* BiInPt4Te2 (P-6m2): r²SCAN unit cell volume 173.4 Å³, number of formula units Z 1
* Ba6S2Se6Zr (I4/mmm): vdW-DF3-opt1 unit cell volume 1048 Å³, number of atoms in the cell 30
* Hf3S4Se2 (C2/m): r2SCAN+rVV10 unit cell volume 421.2 Å³, number of atoms in the cell 18
* AlPd2 (Pnma): r2SCAN+D4 unit cell volume 170.4 Å³, number of atoms in the cell 12